tetradymite-type Bi2Te2Se by HSE06 + SOC => σa/τ (undoped, 300 K) 0.032 ×10¹⁸ per Ω m s, σa/τ (undoped, 600 K) 0.94 ×10¹⁸ per Ω m s, σa/τ (undoped, 900 K) 3.5 ×10¹⁸ per Ω m s, undoped electrical conductivity over relaxation time along the c axis at 300 K 0.0052 ×10¹⁸ per Ω m s, undoped electrical conductivity over relaxation time along the c axis at 600 K 0.16 ×10¹⁸ per Ω m s, undoped electrical conductivity over relaxation time along the c axis at 900 K 0.64 ×10¹⁸ per Ω m s
monoclinic HgAg2SiSe3S (Cm, No. 8) by HSE06 + SOC => σ/τ in the direction of maximum conductivity at zero doping and T = 600 K 4.9e-05 ×10¹⁸ per Ω m s, σ/τ in the direction of maximum conductivity at zero doping and T = 900 K 0.0050 ×10¹⁸ per Ω m s, second-highest principal conductivity over scattering time at 600 K without doping 2.7e-05 ×10¹⁸ per Ω m s, second-highest principal conductivity over scattering time at 900 K without doping 0.0026 ×10¹⁸ per Ω m s, σ3/τ (undoped, 600 K) 2.4e-05 ×10¹⁸ per Ω m s, σ3/τ (undoped, 900 K) 0.0025 ×10¹⁸ per Ω m s
monoclinic TiHf2Mg3N6 (C2/m, No. 12) by HSE06 + SOC => σ/τ in the direction of maximum conductivity at zero doping and T = 900 K 0.00023 ×10¹⁸ per Ω m s, second-highest principal conductivity over scattering time at 900 K without doping 0.00021 ×10¹⁸ per Ω m s, σ3/τ (undoped, 900 K) 0.00016 ×10¹⁸ per Ω m s
triclinic CuC2NH2Br (P-1, No. 2) by r2SCAN + SOC (remark: The undoped crystal's own electrons and holes change the coefficient by 10 μV/K or more up to 10¹⁹ per cm³ at 900 K, and the second set's often at heavier doping and lower temperature too. Those values hang on the gap, and on giving electrons and holes the same relaxation time. r2SCAN usually makes a gap too narrow. HSE06 gives these bands a gap of 2.04 eV) => undoped electrical conductivity over relaxation time at 600 K 0.00071 ×10¹⁸ per Ω m s, undoped electrical conductivity over relaxation time at 900 K 0.026 ×10¹⁸ per Ω m s
monoclinic In2GeSe4 (C2/m, No. 12) by r2SCAN + SOC (remark: The undoped crystal's own electrons and holes change the coefficient by 10 μV/K or more up to 10¹⁹ per cm³ at 600 K and up to 10²⁰ at 900 K, and the second set's often at heavier doping and lower temperature too. Those values, of which some even have their sign reversed, hang on the gap, and on giving electrons and holes the same relaxation time. r2SCAN usually makes a gap too narrow. HSE06 gives these bands a gap of 0.56 eV) => σ/τ in the direction of maximum conductivity at zero doping and T = 300 K 0.020 ×10¹⁸ per Ω m s, σ/τ in the direction of maximum conductivity at zero doping and T = 600 K 0.87 ×10¹⁸ per Ω m s, σ/τ in the direction of maximum conductivity at zero doping and T = 900 K 3.8 ×10¹⁸ per Ω m s, second-highest principal conductivity over scattering time at 300 K without doping 0.013 ×10¹⁸ per Ω m s, second-highest principal conductivity over scattering time at 600 K without doping 0.65 ×10¹⁸ per Ω m s, second-highest principal conductivity over scattering time at 900 K without doping 3.2 ×10¹⁸ per Ω m s
monoclinic GaSr2GeN (P2_1/m, No. 11) by HSE06 + SOC => σ/τ in the direction of maximum conductivity at zero doping and T = 300 K 0.00055 ×10¹⁸ per Ω m s, σ/τ in the direction of maximum conductivity at zero doping and T = 600 K 0.19 ×10¹⁸ per Ω m s, σ/τ in the direction of maximum conductivity at zero doping and T = 900 K 1.7 ×10¹⁸ per Ω m s, second-highest principal conductivity over scattering time at 300 K without doping 0.00011 ×10¹⁸ per Ω m s, second-highest principal conductivity over scattering time at 600 K without doping 0.036 ×10¹⁸ per Ω m s, second-highest principal conductivity over scattering time at 900 K without doping 0.30 ×10¹⁸ per Ω m s
monoclinic Ag2SrGeSe2S2 (C2, No. 5) by HSE06 + SOC => σ/τ in the direction of maximum conductivity at zero doping and T = 600 K 8.6e-05 ×10¹⁸ per Ω m s, σ/τ in the direction of maximum conductivity at zero doping and T = 900 K 0.0055 ×10¹⁸ per Ω m s, second-highest principal conductivity over scattering time at 600 K without doping 6.8e-05 ×10¹⁸ per Ω m s, second-highest principal conductivity over scattering time at 900 K without doping 0.0044 ×10¹⁸ per Ω m s, σ3/τ (undoped, 600 K) 3.8e-05 ×10¹⁸ per Ω m s, σ3/τ (undoped, 900 K) 0.0025 ×10¹⁸ per Ω m s
tetragonal SnCuSeF (P4/nmm, No. 129) by HSE06 + SOC => undoped electrical conductivity over relaxation time at 600 K 0.00013 ×10¹⁸ per Ω m s, undoped electrical conductivity over relaxation time at 900 K 0.012 ×10¹⁸ per Ω m s
tetragonal CuBiOSe (P4/nmm, No. 129) by HSE06 + SOC => σa/τ (undoped, 600 K) 0.012 ×10¹⁸ per Ω m s, σa/τ (undoped, 900 K) 0.24 ×10¹⁸ per Ω m s, undoped electrical conductivity over relaxation time along the c axis at 600 K 0.0036 ×10¹⁸ per Ω m s, undoped electrical conductivity over relaxation time along the c axis at 900 K 0.055 ×10¹⁸ per Ω m s
Li2CuAs (P63/mmc) by r2SCAN + SOC (remark: The undoped crystal's own electrons and holes change the coefficient by 10 μV/K or more up to 10²¹ per cm³ at 300 K, up to 10²¹ at 600 K and up to 10²¹ at 900 K, and the second set's often at heavier doping and lower temperature too. Those values hang on the overlap, and on giving electrons and holes the same relaxation time. r2SCAN can close a real gap. HSE06 gives these bands no gap) => σa/τ (undoped, 300 K) 110 ×10¹⁸ per Ω m s, σa/τ (undoped, 600 K) 110 ×10¹⁸ per Ω m s, σa/τ (undoped, 900 K) 120 ×10¹⁸ per Ω m s, undoped electrical conductivity over relaxation time along the c axis at 300 K 45 ×10¹⁸ per Ω m s, undoped electrical conductivity over relaxation time along the c axis at 600 K 46 ×10¹⁸ per Ω m s, undoped electrical conductivity over relaxation time along the c axis at 900 K 48 ×10¹⁸ per Ω m s
ZnGaAlTe3Se (P1) by HSE06 + SOC => undoped electrical conductivity over relaxation time at 900 K 2.9e-05 ×10¹⁸ per Ω m s
orthorhombic Cu3AsSe2S2 (Fmm2, No. 42) by r2SCAN + SOC (remark: The undoped crystal's own electrons and holes change the coefficient by 10 μV/K or more up to 10²¹ per cm³ at 300 K, up to 10²¹ at 600 K and up to 10²¹ at 900 K, and the second set's often at heavier doping and lower temperature too. Those values hang on the overlap, and on giving electrons and holes the same relaxation time. r2SCAN can close a real gap) => undoped electrical conductivity over relaxation time along the c axis at 300 K 29 ×10¹⁸ per Ω m s, undoped electrical conductivity over relaxation time along the c axis at 600 K 31 ×10¹⁸ per Ω m s, undoped electrical conductivity over relaxation time along the c axis at 900 K 34 ×10¹⁸ per Ω m s
SrCdBi2 (I4/mmm) by r2SCAN + SOC (remark: The undoped crystal's own electrons and holes change the coefficient by 10 μV/K or more up to 10²⁰ per cm³ at 300 K, up to 10²¹ at 600 K and up to 10²¹ at 900 K, and the second set's often at heavier doping and lower temperature too. Those values, of which some even have their sign reversed, hang on the overlap, and on giving electrons and holes the same relaxation time. r2SCAN can close a real gap. HSE06 gives these bands no gap) => σa/τ (undoped, 300 K) 120 ×10¹⁸ per Ω m s, σa/τ (undoped, 600 K) 160 ×10¹⁸ per Ω m s, σa/τ (undoped, 900 K) 190 ×10¹⁸ per Ω m s, undoped electrical conductivity over relaxation time along the c axis at 300 K 14 ×10¹⁸ per Ω m s, undoped electrical conductivity over relaxation time along the c axis at 600 K 15 ×10¹⁸ per Ω m s, undoped electrical conductivity over relaxation time along the c axis at 900 K 14 ×10¹⁸ per Ω m s
Ag2In2TeSe3 (C2) by r2SCAN + SOC (remark: The undoped crystal's own electrons and holes change the coefficient by 10 μV/K or more up to 10¹⁸ per cm³ at 600 K and up to 10¹⁹ at 900 K, and the second set's often at heavier doping and lower temperature too. Those values, of which some even have their sign reversed, hang on the gap, and on giving electrons and holes the same relaxation time. r2SCAN usually makes a gap too narrow. HSE06 gives these bands a gap of 0.85 eV) => undoped electrical conductivity over relaxation time at 300 K 0.00066 ×10¹⁸ per Ω m s, undoped electrical conductivity over relaxation time at 600 K 0.077 ×10¹⁸ per Ω m s, undoped electrical conductivity over relaxation time at 900 K 0.48 ×10¹⁸ per Ω m s
orthorhombic Sr5P4 (Cmce, No. 64) by HSE06 + SOC => σa/τ (undoped, 900 K) 6.9e-05 ×10¹⁸ per Ω m s, σbb/τ at zero doping and T = 900 K 0.0021 ×10¹⁸ per Ω m s, undoped electrical conductivity over relaxation time along the c axis at 900 K 0.0030 ×10¹⁸ per Ω m s
Ga2GeS (I-42d) by r2SCAN + SOC (remark: The undoped crystal's own electrons and holes change the coefficient by 10 μV/K or more up to 10¹⁸ per cm³ at 900 K, and the second set's often at heavier doping and lower temperature too. Those values hang on the gap, and on giving electrons and holes the same relaxation time. r2SCAN usually makes a gap too narrow. HSE06 gives these bands a gap of 1.54 eV) => undoped electrical conductivity over relaxation time at 900 K 0.0068 ×10¹⁸ per Ω m s